Calculated properties

Crystal; Space group; Theory; Result
Al3Au2; P-3m1; GGA-PBEsol; conventional cell volume (5 atoms) 87.98 Å³
CuAg; P21/m; EAM (force field); "unit cell volume 116.3 Å³; number of formula units Z 4; volume per atom 14.53 Å³"
Nb3HfS8; I-42m; PET-OMat-S (machine-learned potential); unit-cell volume (24 atoms) 468.6 Å³
4H-MnBaO2; -; r²SCAN+U; "volume of the unit cell 1098 Å³; number of formula units Z 16"